Calculated properties

formula & space group & system & functional & remark & result \\
\hline
sinoite (N2OSi2) & - & substitutional La on the Si site (LaSi) & r2SCAN with HSE06 band edges & further charges may be stable & (-1/0) defect level above the top of the valence band 2.06 eV; (-1/0) defect level below the bottom of the conduction band 4.55 eV \\
Sr2AgRhO6 & P21/c & - & r2SCAN meta-GGA & - & magnetic moment at the Ag site 0.51 μB; magnetic moment at the Rh site 1.18 μB \\
Ag4Cu2Sr3 & No. 12 & - & r2SCAN meta-GGA & - & electronic DOS at the Fermi energy 0.35 per eV per atom \\
Ga2MgO4 & No. 164 & - & r2SCAN+rVV10 & - & E_form -2.3 eV per atom \\